yttrium bismuth chromium oxide (YBi$_{3}$Cr$_{4}$O$_{14}$) (space group R$\bar{3}$m) by PBE+U -> unit cell volume (hexagonal axes, 66 atoms) 799.3 Å³, volume per atom 12.11 Å³
PbThTe3 (space group Fddd) by r2SCAN -> unit cell volume (Z = 16) 3273 Å³